DFT results

formula	space group	case	theory	largest phase-matched effective d at 1064 nm [pm/V]	phase-matched d²/n³ at 1064 nm [pm²/V²]	powder's d at 1064 nm [pm/V]	largest d for like polarisations at 1064 nm [pm/V]
RbHTeO3	P1	wavelength: 1064	at 1064 nm, r²SCAN carried to HSE06's gap by Miller's rule	1.47	0.53	3.56	8.27
Rb2KSiHS3	Cm	wavelength: 1064	at 1064 nm, LDA carried to HSE06's gap by Miller's rule	2.71	1.191	2.25	3.37
K1 O1 Rb2 S3 Ta1	Cm, monoclinic	wavelength: 1064	at 1064 nm, LDA carried to HSE06's gap by Miller's rule	7.42	8.297	5.88	8.99